DFT results

Y$_2$FeC$_2$ in C2/m, collinear AFM, moments changing sign from one (100) plane to the next by PBEsol -> theoretical bandgap energy 0.0 eV
TaCo$_2$Ni in P4/mmm, in the unit cell of TaRh$_2$Ni by PET-OMat-S (machine-learned potential) -> softest optical mode frequency at q = 0 (negative if unstable) 101.5 cm^-1
BaGa2Sb2O7 in R32, holes by r²SCAN with spin–orbit coupling -> thermoelectric power at 600 K and a carrier density of 1e+18 cm⁻³ 760 uV/K, thermoelectric power at 600 K and a carrier density of 1e+19 cm⁻³ 562 uV/K, thermoelectric power at 600 K and a carrier density of 1e+20 cm⁻³ 368 uV/K, thermoelectric power at 600 K and a carrier density of 1e+21 cm⁻³ 193 uV/K
CsBaB$_3$O$_6$ in P321, B-site vacancy, 6g position, fractional coordinates 0.2, 0.58, 0.71, growth environment where the defect forms most readily by r²SCAN with HSE06 band edges -> formation energy (charge +1, Fermi level at VBM) 1.64 eV, formation energy (charge 0, Fermi level at VBM) 3.61 eV, formation energy (charge -1, Fermi level at VBM) 6.19 eV, formation energy (charge -2, Fermi level at VBM) 9.61 eV, formation energy (charge -3, Fermi level at VBM) 14.04 eV
SiTeCl in C2/m by r²SCAN+rVV10 -> 3p orbital population per Si atom (occupied states) 2.4, 5s orbital population per Te atom (occupied states) 1.8, normalized first moment of the occupied Te 5s projected density of states about the VBM -10.63 eV, 5p orbital population per Te atom (occupied states) 4.2, normalized first moment of the occupied Te 5p projected density of states about the VBM -2.14 eV, 3p orbital population per Cl atom (occupied states) 5.4
Tl$_3$Cu$_2$HgF$_9$ in C2 by r²SCAN+U -> distance to the convex hull 16 meV per atom, mass density 8.00 g cm⁻³, DFT+SOC formation energy -1.821 eV atom⁻¹
NaBiZr$_2$O$_6$ in R3 by SevenNet-0 (machine-learned potential) -> softest optical mode frequency at q = 0 (negative if unstable) 108.7 cm^-1
HfSH$_2$ in R3m by PBEsol -> softest optical mode frequency at q = 0 (negative if unstable) 249.0 cm^-1
Si7C in Pmm2, +2.4% uniaxial strain along [010] by mBEEF -> volume per atom 17 Å3/atom
perovskite TbRhO$_3$, at T = 600 K by r2SCAN -> lattice thermal conductivity (κ$_l$) along [100] 3.0 W/m·K, phonon thermal conductivity along b 2.6 W/m·K, κ$_{ph}$ ∥ c 2.5 W/m·K
zinc-blende Ge$_{0.5}$Si$_{0.5}$ by r²SCAN, at 300 K with vibrations -> equilibrium volume at 300 K (r2SCAN + phonons) 21.45 Å3/atom
BaSiO$_3$(1 1 0) surface in C2/c, outermost layer a half-occupied layer of Ba, subsurface O, O, Ba and Si, from the bulk band edges by r2SCAN -> surface IP 5.7 eV
LiGeN in R3m by HSE06+D3 -> theoretical bandgap energy 2.3 eV
Y$_2$NiIr$_3$Si$_4$ in P$\bar{4}$m2 by r2SCAN -> slope of ln(magnetic moment) vs. ln(volume) 3.37, bulk modulus B 176 GPa
monoclinic SiP$_2$O$_7$ in P2$_1$/c, electrons in the conduction band by r²SCAN with spin–orbit coupling -> max. power factor/τ (T = 300 K) 3.0 ×10¹⁰ W/(m K² s), max. power factor/τ (T = 600 K) 7.9 ×10¹⁰ W/(m K² s), max. power factor/τ (T = 900 K) 13 ×10¹⁰ W/(m K² s)
CaLaAlO$_4$(1 1 0) surface in I4mm by r2SCAN -> surface energy γ 1.4 J m-2
α-Bi$_4$(P$_2$Se$_6$)$_3$ by r²SCAN+rVV10 -> in-plane m$_e$* 0.57 m_e, electron density-of-states effective mass 1.1 m_e, CB effective density of states at 300 K 2.8e+19 cm^-3, energy separation between the two lowest conduction bands 0.00 eV, hole effective mass 2.0 m_e, effective mass of holes within the layers 1.6 m_e
Y$_3$Cu$_5$ in Cmcm by r2SCAN -> enthalpy of formation -0.2 eV atom⁻¹
Ca$_3$Mn$_2$Si$_4$O$_{14}$ in C2/c by r²SCAN+U -> magnetic moment per atom 0.3 μB per atom
SrRh$_6$SiP$_3$ in P$\bar{6}$m2 by r2SCAN -> average Sr Bader charge 1.34 e, average Rh Bader charge -0.25 e, average Si Bader charge 0.91 e, average P Bader charge -0.25 e
TiCoPtZn in F$\bar{4}$3m by r2SCAN -> real permittivity ε′ at 633 nm 13, Im(ε) at 633 nm 26
monoclinic HfO$_2$, Hf-site vacancy next to interstitial H by HSE06 (remark: the host may rearrange around v_Hf–H_i(-5); v_Hf–H_i(-5) may not be converged) -> transition level ε(3-/5-) measured from the VBM 5.36 eV, transition level ε(3-/5-) measured down from the CBM 0.32 eV
Ti12PdAl3 in P4/mmm by r2SCAN -> d$_{NN}$(Ti–Ti) 2.83 angstrom, closest Ti–Al contact distance 2.84 angstrom, closest Ti–Pd contact distance 2.85 angstrom
SnTe in Pnma, Sn-site vacancy, at the defect's most favorable μ limit by r²SCAN+rVV10 with HSE06 band edges -> formation energy (charge 0, Fermi level at VBM) 1.00 eV, formation energy (charge -1, Fermi level at VBM) 1.00 eV, formation energy (charge -2, Fermi level at VBM) 1.01 eV
PtZnGe$_4$N$_4$ in P4$_2$/mcm by r2SCAN -> enthalpy of formation 0.9 eV atom⁻¹
Ag$_5$Al$_7$ in Pm by r2SCAN -> resistivity–mean free path product along the worst axis 15.2 ×10⁻¹⁶ Ω m²
W3V on amorphous SiO2 by r²SCAN with HSE06 band edges (remark: a learned potential made the glass; doubtful) -> p-type SBH 5.187 eV
K$_3$PdIn$_2$O$_6$ in C2/m by r2SCAN -> closest Pd–O contact distance 2.09 angstrom, closest In–O contact distance 2.17 angstrom, closest K–O contact distance 2.62 angstrom
VFe$_4$Rh in Cmmm by r2SCAN -> mean atoms-in-molecules (AIM) basin volume for V 10.4 Å³, mean atoms-in-molecules (AIM) basin volume for Fe 12.0 Å³, mean atoms-in-molecules (AIM) basin volume for Rh 17.3 Å³
LaLuO$_3$ in R$\bar{3}$, at T = 300 K by r2SCAN -> phonon frequency below which 50% of the heat is carried for a grain size of 100 nm 64 cm^-1, phonon frequency below which 90% of the heat is carried for a grain size of 100 nm 163 cm^-1
YScAl$_3$Si$_2$ in Cm by r2SCAN -> EFG tensor eigenvalue V$_{zz}$ for Y -3.15 ×10²¹ V/m², Y quadrupolar asymmetry parameter η$_Q$ 0.69, EFG tensor eigenvalue V$_{zz}$ for Sc -1.14 ×10²¹ V/m², Sc quadrupolar asymmetry parameter η$_Q$ 0.16, magnitude of e²qQ/h at the Sc site 6.07 MHz, highest Sc NQR frequency 1.30 MHz
BaZnSb$_2$ in Pnma by r²SCAN+rVV10 -> resistivity–mean free path product along the worst axis 312 ×10⁻¹⁶ Ω m²